compound	space group	system	functional	remark	result
a-Te0.61Sb0.23As0.16	-	-	r2SCAN+D3	a learned potential made the glass	computed electronic band gap ignoring tail states 0.937 eV
a-O-Ta (28.6 at.% Ta, balance O)	-	Mo_Ta, avg. over sites	hybrid DFT (HSE06)	this method failed its lab check; a learned potential made the glass	(0/+) donor level above the valence band 2.86 eV; (0/+) donor level below the conduction band 2.02 eV; (-/0) acceptor level above the valence band 3.59 eV; (-/0) acceptor level below the conduction band 1.30 eV; (2-/-) double acceptor level above the valence band 4.28 eV; (2-/-) double acceptor level below the conduction band 0.61 eV
ZrPbO4	P2/c	temperature: 900, bands: hse06, carriers: electrons, doping: 19	perturbation theory (r2SCAN)	-	ε_inf specified in the AMSET settings 5.4
BaCaAu2Bi2	P-3m1	on the lattice of BaCaAu2Sb2	DFT (r2SCAN)	-	lowest optical phonon frequency at Γ (imaginary shown as negative) 32.11 cm⁻¹
InAuCl4	I-4	-	r2SCAN+rVV10	-	volume per atom 27.2 A^3/atom
Ir3RuHf4	I4/mmm	-	DFT (r2SCAN)	-	elastic stiffness constant C11 276 GPa; elastic stiffness constant C12 138 GPa; elastic stiffness constant C13 163 GPa; elastic stiffness constant C33 292 GPa; elastic stiffness constant C44 68.4 GPa; elastic stiffness constant C66 66.2 GPa
Y5Si3/Si(001)	-	-	DFT (r2SCAN)	-	interface energy per unit area 0.47 J/m²
Ca3CoGa3Ge2	P-62m	-	DFT (r2SCAN)	-	plasma energy ħω_p 2.83 eV; Fermi-surface rms average of v_F 4.35 ×10⁵ m/s; interconnect figure of merit ρλ 30.7 ×10⁻¹⁶ Ω m²; ħω_p,min 2.27 eV; maximum plasma frequency 3.07 eV; product of resistivity and electron mean free path along the most favourable axis 27.3 ×10⁻¹⁶ Ω m²
Sn2SiTe6	C2/c	-	r2SCAN+rVV10	-	enthalpy of formation -0.07 eV/atom
Ag6IrSc	Fm-3m	fixed ScIrRh6 cell	hybrid DFT (HSE06)	-	computed electronic band gap 0.00 eV
Sn2S2SeTe	P3m1	-	DFT (PBEsol)	doubtful: it includes the strain energy of another functional's geometry	enthalpy of formation -0.25 eV/atom
Ni2ThP2	Pnma	-	DFT (r2SCAN)	-	bandgap calculated with spin–orbit coupling (SOC) 0.00 eV